DFT results

* In2YCsBrCl5 (space group P1, #1): hybrid DFT (HSE06) longitudinal speed of sound in a polycrystal 1.803 km/s, transverse speed of sound in a polycrystal 0.875 km/s, elastic Debye temperature 86.68 K
* Ca3PBr3 (space group Pm-3m, #221): hybrid DFT (HSE06) longitudinal speed of sound in a polycrystal 4.777 km/s, transverse speed of sound in a polycrystal 2.833 km/s, elastic Debye temperature 303.7 K
* Ca6GeO8 (space group Fm-3m): SevenNet-0+D3(BJ) (machine-learned potential) longitudinal speed of sound in a polycrystal 7.363 km/s, transverse speed of sound in a polycrystal 4.242 km/s, elastic Debye temperature 583.7 K
* NiUBa2O6 (space group Fm-3m, #225): CHGNet 0.3.0 (machine-learned potential) longitudinal speed of sound in a polycrystal 4.765 km/s, transverse speed of sound in a polycrystal 2.385 km/s, elastic Debye temperature 323.8 K
* Nb4CN3 (space group Fmm2, #42): DFT (PBEsol) longitudinal speed of sound in a polycrystal 8.517 km/s, transverse speed of sound in a polycrystal 4.971 km/s, elastic Debye temperature 742.9 K
* AlGa2As3 (space group Cm, #8): DFT (PBEsol) longitudinal speed of sound in a polycrystal 5.155 km/s, transverse speed of sound in a polycrystal 2.969 km/s, elastic Debye temperature 346.2 K